formula & symmetry & case & theory & surface energy [J m-2] \\
\hline
ZrMoAl & Amm2 & (111) surface & DFT-r2SCAN & 2.3 \\
La3Au3Sb4 & I-43d & (110) surface, ending in half a plane of Sb over LaAu & r2SCAN+rVV10 & 1.1 \\
HfTiO$_{4}$ & P2/c & (010) surface & DFT-r2SCAN & 1.4 \\
ε-Fe2N-type W$_{2}$C & - & (0001) surface, terminated by half a plane of C over 3 W & DFT-r2SCAN & 3.0 \\